Computed values

crystal & symmetry & functional & result & experiment \\
\hline
Ag2HgGeSe3S & #8 & r²SCAN+rVV10 & hull distance 24 meV atom⁻¹; atomization energy per atom 3.02 eV atom⁻¹; density 6.30 g/cm³; formation energy with SOC -0.235 eV atom⁻¹ & - \\
Mg(ClO4)2·4H2O & #12 & r²SCAN+rVV10 & hull distance 36 meV atom⁻¹; atomization energy per atom 3.36 eV atom⁻¹; density 2.06 g/cm³ & - \\
KCuVCl5 & #15 & r²SCAN+U & hull distance 16 meV atom⁻¹; density 2.83 g/cm³ & - \\
K4HgNp3O12 & #229 & r2SCAN & hull distance 7 meV atom⁻¹; atomization energy per atom 5.13 eV atom⁻¹; density 6.71 g/cm³; formation energy with SOC -2.612 eV atom⁻¹ & - \\
strontium titanate & #148 & r2SCAN & hull distance 126 meV atom⁻¹; atomization energy per atom 6.33 eV atom⁻¹; density 4.61 g/cm³ & SrTiO3 (Pm-3m): density = 5.11 g/cm³ (theoretical full density) \\
weberite-type Na2MgGaF7 & - & r2SCAN & hull distance 0.0 meV atom⁻¹; atomization energy per atom 4.40 eV atom⁻¹; density 3.40 g/cm³ & - \\
Tl3InSb2Se6 & #12 & r²SCAN+rVV10 & hull distance 13 meV atom⁻¹; atomization energy per atom 3.09 eV atom⁻¹; density 7.21 g/cm³; formation energy with SOC -0.431 eV atom⁻¹ & - \\
monoclinic LaTaO4 & P21/c & r2SCAN & hull distance 0.0 meV atom⁻¹; atomization energy per atom 7.40 eV atom⁻¹; density 7.78 g/cm³; formation energy with SOC -3.519 eV atom⁻¹ & - \\